Simulation summary

Q: What does PBEsol+DMFT give for RuPt2Li (space group P4/mmm)?
A: The Sommerfeld coefficient is 9.712 mJ/(mol K²).

Q: What does PBEsol+DMFT give for the (0001) surface of VCo₃ (space group #194) (slab thickness = 12.0 Å)?
A: The Sommerfeld coefficient is 23.184 mJ/(mol K²).

Q: What does PBEsol+DMFT give for NbPt₂ (space group #71)?
A: The Sommerfeld coefficient is 3.981 mJ/(mol K²).

Q: What does PBEsol+DMFT give for WNb (space group #11)?
A: The Sommerfeld coefficient is 3.106 mJ/(mol K²).

Q: What does PBEsol+DMFT give for CoAg₃Cu₂ (space group #12)?
A: The Sommerfeld coefficient is 86.76 mJ/(mol K²).

Task: estimate the PBEsol+DMFT result for Mo2P3 (space group P-6m2) (+0.75% biaxial strain in the (0001) plane).
Answer: Sommerfeld coefficient 2.635 mJ/(mol K²)

Q: What does PBEsol+DMFT give for MgNbGa₂ (space group #123)?
A: The Sommerfeld coefficient is 4.948 mJ/(mol K²).

Task: estimate the PBEsol+DMFT result for V4WIr5 (space group P4/mmm).
Answer: Sommerfeld coefficient 28.34 mJ/(mol K²)

Task: estimate the PBEsol+DMFT result for PbCuAsS₄ (space group #82) (33% unlike-species pairs, I4̄ ordering).
Answer: Sommerfeld coefficient 3.031 mJ/(mol K²)

Task: estimate the PBEsol+DMFT result for TiWPtAl₃ (space group #38) (-1% axial strain in the [010] direction).
Answer: Sommerfeld coefficient 3.738 mJ/(mol K²)

Task: estimate the PBEsol+DMFT result for NaLi2CrO4 (space group I-42m).
Answer: Sommerfeld coefficient 70.584 mJ/(mol K²)

Task: estimate the PBEsol+DMFT result for Nb₂Al (space group #69).
Answer: Sommerfeld coefficient 5.613 mJ/(mol K²)

Task: estimate the PBEsol+DMFT result for Hf2Fe7 (space group C2/m).
Answer: Sommerfeld coefficient 156.60 mJ/(mol K²)

Task: estimate the PBEsol+DMFT result for LuCo2Ge2 (space group I4/mmm).
Answer: Sommerfeld coefficient 8.555 mJ/(mol K²)

Task: estimate the PBEsol+DMFT result for Pt₆Ni₅Zn (space group #71).
Answer: Sommerfeld coefficient 81.35 mJ/(mol K²)

Task: estimate the PBEsol+DMFT result for V2AuS4 (space group Imm2).
Answer: Sommerfeld coefficient 18.578 mJ/(mol K²)